Computed values

According to r2SCAN + spin-orbit coupling, CuNb13O33 (C2/m, monoclinic) (remark: The undoped crystal's own electrons and holes change the coefficient by 10 μV/K or more up to 10¹⁹ per cm³ at 900 K, and the second set's often at heavier doping and lower temperature too. Those values, of which some even have their sign reversed, hang on the gap, and on giving electrons and holes the same relaxation time. r2SCAN usually makes a gap too narrow. HSE06 gives these bands a gap of 1.95 eV; The holes are so heavy that they may hop rather than move in bands, which the calculation assumes) has a undoped Seebeck coefficient with scattering by density of states (600 K) of -805 μV/K and a undoped Seebeck coefficient with scattering by density of states (900 K) of -537 μV/K.
According to HSE06+D3, a sheet of In2Te5 (C2/m) (4 layers) has a theoretical smallest direct gap of 1.771 eV.
According to r2SCAN+rVV10 with HSE06 band edges, a missing molybdenum atom in 2H-molybdenum diselenide (remark: The perfect crystal gains by a distortion that a defect or a carrier set off in another calculation, so it is probably unstable at 0 K, and these numbers are for the undistorted form) has a transition level above valence band (+1/0) of 0.14 eV, a transition level below conduction band (+1/0) of 1.33 eV, a transition level above valence band (0/-1) of 0.46 eV, a transition level below conduction band (0/-1) of 1.01 eV, a transition level above valence band (-1/-2) of 1.06 eV and a transition level below conduction band (-1/-2) of 0.42 eV.
According to r2SCAN, RbZn2P3O10 (C2/c, monoclinic) has an energy above hull of 0.0 meV/atom, a cohesive energy of 4.92 eV/atom and a density of 3.16 g/cm³.
At the r2SCAN+rVV10 shifted to the HSE06 gap level, C8H18N4O6 (P21/c, monoclinic) shows a refractive index at long wavelengths of 1.59, an electronic permittivity of 2.54, a refractive index at 589 nm of 1.61, a birefringence at long wavelengths of 0.161, a birefringence at 589 nm of 0.170 and a Abbe number of 53.
At the r2SCAN+rVV10 level, CuInTeS (I212121, orthorhombic) shows a bulk modulus of 62 GPa.
At the r2SCAN with HSE06 band edges level, interstitial Ca in Ca5Si2O8(CO3) (P21/c) (in the growth that favours it most) (remark: further charges may be stable) shows a formation energy with Fermi level at valence band top (charge +2) of -4.73 eV and a formation energy with Fermi level at valence band top (charge 0) of 3.33 eV.
According to r2SCAN, PdSiSe (Pca21) has an energy above hull of 137 meV/atom, a cohesive energy of 4.23 eV/atom and a density of 6.61 g/cm³.
At the r2SCAN+D4 level, TiTeSe (P21/m, monoclinic) shows a barrier to sliding of 2.94 meV/Å² and a barrier to sliding, at the harder gap if there are two of 2.94 meV/Å².
At the r2SCAN level, LaCu2GaSi (I4mm, tetragonal) shows a states at the Fermi level per eV per atom of its element (La 5d) of 0.63, a states at the Fermi level per eV per atom of its element (La 4f) of 0.075, a states at the Fermi level per eV per atom of its element (Cu 3d) of 0.11, a states at the Fermi level per eV per atom of its element (Ga 4s) of 0.040, a states at the Fermi level per eV per atom of its element (Ga 4p) of 0.48 and a states at the Fermi level per eV per atom of its element (Si 3p) of 0.21.
At the r2SCAN level, V3PtN (Pmmm, orthorhombic) shows a theoretical band gap of 0.0 eV.
According to r2SCAN, Zn3SnF8 (Cm, monoclinic) has a nearest neighbours (Zn–F) of 1.86 Å and a nearest neighbours (Sn–F) of 2.03 Å.
At the r2SCAN level, K2BaCu4F16 (P422, tetragonal) shows a density of 3.52 g/cm³, an energy above competing phases of 67 meV/atom and a cohesive energy of 3.68 eV/atom.
According to r2SCAN, AgMgF6 (P-1, triclinic) (calculated at 300 K) has a cubic forces at classical thermal displacements percent of harmonic of 22, a four phonon percent of heat carrying phonons scattering of 9 and a tunnelling percent of conductivity of 6.
At the r2SCAN+rVV10 level, a SnTe (110) [Fm-3m]/BaSiN2 (010) [Cmce] junction shows a work of separation of 0.504 J/m², a shortest distance across of 3.63 Å and an interface dipole of 2.13 eV.
At the HSE06 level, Rb2YGaBr6 (R-3, rhombohedral) shows a lowest optical phonon at the zone centre (negative if imaginary) of 16.75 cm⁻¹.
According to r2SCAN, Ti8Sn2C3N3 (P-3m1, trigonal) has a bulk modulus of 198 GPa.
At the r2SCAN level, SrPdSb (P63/mmc, hexagonal) shows an elastic constant C33 of 64.83 GPa, an elastic constant C44 of 24.28 GPa, a Poisson's ratio (Hill average) of 0.343, a longitudinal speed of sound in a polycrystal of 3.701 km/s, a transverse speed of sound in a polycrystal of 1.811 km/s and an elastic Debye temperature of 200.9 K.
At the r2SCAN level, ZrZn2Al5 (I4/mmm, tetragonal) shows a plasma frequency of 4.70 eV, a rms Fermi velocity of 5.72 ×10⁵ m/s, a resistivity times mean free path of 13.9 ×10⁻¹⁶ Ω m², a lowest plasma frequency of 4.48 eV, a highest plasma frequency of 5.10 eV and a resistivity times mean free path along best axis of 11.3 ×10⁻¹⁶ Ω m².
According to PET-OMat-S (machine-learned potential), Ga7P4N3 (R3m) (remark: without LO-TO splitting) has a highest zone-center phonon frequency of 579 cm-1.
According to r2SCAN, CeMgRuRh (Pmmm) has a states at the Fermi level of 0.47 per eV per atom.
At the r2SCAN level, Pd3AgAu4 (I4/mmm, tetragonal) shows a bulk modulus of 158 GPa.
At the DD-RSH-CAM level, Sb on Ge's site in GeSiS4 (I-4) shows a transition level above valence band (+1/0) of 2.44 eV, a transition level below conduction band (+1/0) of 1.90 eV, a transition level above valence band (0/-1) of 2.63 eV and a transition level below conduction band (0/-1) of 1.70 eV.
At the r2SCAN + spin-orbit coupling level, p-type carriers in magnesium hydrogen selenite (Mg(HSeO3)2) (P21/c, monoclinic) (remark: The holes are so heavy that they may hop rather than move in bands, which the calculation assumes) shows a Seebeck coefficient at 900 K (doping 1e+18 per cm³) of 833 μV/K, a Seebeck coefficient at 900 K (doping 1e+19 per cm³) of 635 μV/K, a Seebeck coefficient at 900 K (doping 1e+20 per cm³) of 436 μV/K and a Seebeck coefficient at 900 K (doping 1e+21 per cm³) of 236 μV/K.
At the HSE06 level, interstitial F at the Ti(0001)/4H-SiC(0001) interface (3.05×10¹⁴ cm⁻²) (remark: the contact is strongly strained; a lone dopant may differ; an idealized interface; the same calculation in r2SCAN failed its lab check on Si and Ge) shows an energy relative to the main interface site (as an interstitial, in the interior of 4H-SiC) of 6.15 eV, an energy relative to the main interface site (as an interstitial, in the interface) of 0.00 eV and an energy relative to the main interface site (as an interstitial, in the interior of Ti) of 0.19 eV.
At the r2SCAN level, Ca5Zn4Ga (P4/mmm) shows a wavelength (dip in reflectance) of 620 nm and a reflectance (dip in reflectance) of 48 %.
At the r2SCAN with HSE06 band edges level, YC2 on AlGaN2(10-10) (remark: this method failed its lab check) shows an electron barrier of 1.71 eV and a hole barrier of 2.47 eV.
According to r2SCAN+rVV10, Tl2PdAs2Se6 (P-3, trigonal) has a field gradient Vzz (Tl) of -3.94 ×10²¹ V/m², a field gradient's asymmetry (Tl) of 0.00, a field gradient Vzz (As) of -15.4 ×10²¹ V/m², a field gradient's asymmetry (As) of 0.00, a quadrupole coupling size (As) of 116 MHz and a highest NQR line (As) of 58.0 MHz.
At the r2SCAN level, Li2Ca7TlN2 (Cmmm) shows a unscreened plasma energy of free electrons of 3.18 eV, a least unscreened plasma energy over polarisations of 1.18 eV, a lowest plasmon of 6.11 eV, a sunlight absorbed by an opaque piece of 52 %, a daylight through a 10 nm film of 61 % and a width of hyperbolic range of 0.02 eV.
At the r2SCAN level, Ac2MgTiS6 (C2/m, monoclinic) shows a nearest neighbours (Ti–S) of 2.42 Å, a nearest neighbours (Mg–S) of 2.53 Å and a nearest neighbours (Ac–S) of 2.96 Å.
According to PET-OMat-S (machine-learned potential), VRuCoGa (P4mm, tetragonal) has a bulk modulus of 196 GPa.
At the r2SCAN level, Yb2GaAsO6 (C2/m, monoclinic) shows a mean Bader charge (Yb) of 1.84 e, a mean Bader charge (Ga) of 1.94 e, a mean Bader charge (As) of 2.41 e and a mean Bader charge (O) of -1.34 e.